{"formula": "D03 Cu₃Sn", "xc": "DFT-r2SCAN", "mean Bader charge on copper atoms [e]": -0.06, "mean Bader charge on tin atoms [e]": 0.19}
{"formula": "In₃Al₂Sb₅", "sg": "I4̄m2, No. 119", "case": "(100) slab, 9.0 Å film", "xc": "DFT (LDA)", "E_vac − E_VBM [eV]": 4.78}
{"formula": "NaCl-type CaSe", "case": "interstitial H atom", "xc": "r2SCAN+rVV10 with HSE06 band edges", "transition level ε(+/-) measured from the VBM [eV]": 1.66, "transition level ε(+/-) measured down from the CBM [eV]": 1.31}
{"formula": "LaRh₂B₂C", "sg": "I4/mmm, No. 139", "xc": "DFT-r2SCAN", "lattice vibrational free energy at 50 K [meV/atom]": 64, "lattice vibrational free energy at 100 K [meV/atom]": 61, "lattice vibrational free energy at 200 K [meV/atom]": 50, "lattice vibrational free energy at 298 K [meV/atom]": 30, "lattice vibrational free energy at 600 K [meV/atom]": -68, "lattice vibrational free energy at 1000 K [meV/atom]": -253}
{"formula": "CsRbAu₂H₆", "sg": "I4̄m2, No. 119", "xc": "optPBE-vdW", "V/N [Å^3/atom]": 18.1}
{"formula": "BaY6Si3B6O24F2", "sg": "P3m1", "xc": "DFT-r2SCAN", "G [GPa]": 72.2, "E-modulus [GPa]": 187, "Poisson ratio (ν)": 0.29, "crystal density [g/cc]": 4.48, "inverse volume compressibility [GPa]": 147, "elastic anisotropy (universal index)": 0.56}
{"formula": "Y3LuCo4", "sg": "Cm", "case": "at 7.5 GPa", "xc": "DFT-r2SCAN", "lowest ω_opt(Γ) (< 0 if imaginary) [1/cm]": 91.33}
{"formula": "ScIn₂N₃", "sg": "Cmc2₁, No. 36", "xc": "DFT-r2SCAN", "E_hull (compound itself excluded from the hull) [meV/atom]": 102, "cohesive energy (E_coh) [eV atom⁻¹]": 4.56}
{"formula": "Hg2TcF6", "sg": "P-1", "xc": "DFT-r2SCAN", "Tc-site Vzz [×10²¹ V/m²]": 7.84, "EFG asymmetry parameter η at the Tc site": 0.46, "Tc quadrupolar coupling constant CQ (absolute value) [MHz]": 24.5, "maximum technetium nuclear quadrupole resonance (NQR) frequency [MHz]": 4.01}
{"formula": "ZrNb₂Ga₂", "sg": "P4/mbm, No. 127", "xc": "DFT-r2SCAN", "stiffness matrix element C11 [GPa]": 294, "stiffness matrix element C12 [GPa]": 73.3, "stiffness matrix element C13 [GPa]": 103, "stiffness matrix element C33 [GPa]": 248, "stiffness matrix element C44 [GPa]": 115, "stiffness matrix element C66 [GPa]": 93.0}
{"formula": "Sc5TiAs6", "sg": "C2/m", "xc": "DFT-r2SCAN", "real part of the dielectric function at 633 nm": 9.9, "imaginary part of the relative permittivity at 633 nm": 14}
{"formula": "Ag2PtI6", "sg": "P-31m", "xc": "r2SCAN+rVV10", "energy above hull (E_hull) [meV/atom]": 7, "cohesive energy (E_coh) [eV atom⁻¹]": 2.56, "crystal density [g/cc]": 6.28, "formation enthalpy with spin-orbit coupling [eV atom⁻¹]": -0.191}
{"formula": "ScSbSe", "sg": "P4/nmm, No. 129", "case": "+1.5% uniaxial strain along [001]", "xc": "r2SCAN+SOC", "electronic density of states near the Fermi level (within about 0.2 eV) [states/eV per atom]": 0.412, "strain energy [meV/atom]": 1.644, "uniaxial stress (+ tensile, − compressive) [GPa]": 1.453}
{"formula": "BaNb₂O₆", "sg": "C2/m, No. 12", "case": "at 600 K", "xc": "DFT-r2SCAN", "phonon frequency below which 50% of the heat is carried for a grain size of 100 nm [1/cm]": 101, "phonon frequency below which 90% of the heat is carried for a grain size of 100 nm [1/cm]": 627}
{"formula": "La₄Cu₃Ge", "sg": "Pmm2, No. 25", "xc": "DFT-HSE06", "calculated E_gap [eV]": 0.00}
{"formula": "Al₃GaO₄", "sg": "C2, No. 5", "case": "+1% biaxial strain in the (001) plane", "xc": "DFT-PBEsol", "hole effective mass (harmonic mean over directions) [m_e]": 1.091, "50th-percentile optical transition energy [eV]": 6.359, "strain energy [meV/atom]": 2.100, "mean biaxial stress (tension positive) [GPa]": 2.874}
{"formula": "C₂₄H₂₀N₆O₂", "sg": "P1̄, No. 2", "xc": "r2SCAN+rVV10", "stiffness matrix element C45 [GPa]": -4.5, "stiffness matrix element C46 [GPa]": 3.9, "stiffness matrix element C56 [GPa]": -2.8}
{"formula": "LiCuP2N4", "sg": "I-4", "case": "(211) surface", "xc": "DFT-r2SCAN", "remark": "may be polar", "E_surf [J/m^2]": 2.03}
{"formula": "Cd₂AuInTe₄", "sg": "I4̄2m, No. 121", "case": "temperature: 300", "xc": "Boltzmann equation in r2SCAN+rVV10", "average relative linewidth ⟨Γ/ω⟩ at room temperature from the r2SCAN phonon Boltzmann equation [%]": 8.68}
{"formula": "Fe₂RuGa", "sg": "F4̄3m, No. 216", "xc": "DFT-r2SCAN", "CIELAB lightness L*": 82, "a* (CIELAB colour)": -1, "b*": 7, "chroma C*": 7}
{"formula": "U3B2C4", "sg": "Immm", "xc": "DFT-r2SCAN", "avg. Bader vol. (U) [Å³]": 16.9, "avg. Bader vol. (B) [Å³]": 5.4, "avg. Bader vol. (C) [Å³]": 12.1}
{"formula": "CaTiTeO₆", "sg": "P312, No. 149", "xc": "DFT-r2SCAN", "remark": "signs depend on the cell's orientation", "piezoelectric strain tensor component d14 [pC/N]": 3.4, "piezoelectric strain tensor component d22 [pC/N]": 1.2}
{"formula": "Mg₃N₂", "sg": "R3̄c, No. 167", "case": "no spin", "xc": "DFT-r2SCAN", "V/N [Å^3/atom]": 11.9}
{"formula": "Ca₂SnO₄", "sg": "Cmce, No. 64", "xc": "DFT-HSE06", "calculated smallest direct band-gap energy Eg,dir [eV]": 4.77, "calculated band-gap energy (incl. SOC) [eV]": 4.77, "calculated direct band gap with SOC [eV]": 4.78, "lab value": "Ca2SnO4 (Pbam): band gap 5.05 eV"}